{"compound": "Heusler AlHfNi2", "method": "rVV10", "spin moment of Ni [μB]": 0.00}